At the r2SCAN level, Cs3KPb2F9 in P-3m1 shows a cell volume (Z = 1) of 328.1 Å³.

At the PBEsol level, ZrWV2 in Fm-3m, cubic shows a conventional cell volume of 248.2 Å³ and a number of atoms in the cell of 16.

According to MACE-MPA-0+D3(BJ) (machine-learned potential), Bi4S3Te3 in R3m has a conventional cell volume (hexagonal axes) of 886.9 Å³ and a number of formula units Z of 3.

At the r2SCAN level, U3Rh3Ga8 in Imm2, orthorhombic shows a unit cell volume of 502.9 Å³ and a number of atoms in the cell of 28.

At the PET-OMat-S (machine-learned potential) level, zinc telluride in P6_3/mmc, hexagonal shows a cell volume V (Z = 2) of 96.81 Å³.

At the WC level, LiOsF6 in R-3, rhombohedral shows a cell volume V (hexagonal axes, 24 atoms) of 311.0 Å³.

According to r2SCAN, CoPdMn2 in R-3m, rhombohedral (remark: doubtful) has a volume of the conventional unit cell (hexagonal axes, Z = 3) of 167.6 Å³.

At the r2SCAN+rVV10 level, LiMgAs in P4/nmm, tetragonal shows a unit cell volume of 120.9 Å³ and a number of formula units Z of 2.

According to SevenNet-l3i5 (machine-learned potential), Nb3VN4 in P-6m2 has a volume of the conventional unit cell (8 atoms) of 83.73 Å³.

According to HSE06+D3(BJ), TaW2ReSe8 in Pmm2, orthorhombic has a cell volume of 226.6 Å³, a number of formula units Z of 1 and a volume per atom of 18.89 Å³.

According to PBEsol, HgMgSe2 in P63mc has a unit cell volume of 220.7 Å³ and a number of formula units Z of 2.

According to r2SCAN, K3RbIn2Sb2 in Pm has a conventional cell volume of 300.7 Å³, a number of formula units Z of 1 and a volume per atom of 37.59 Å³.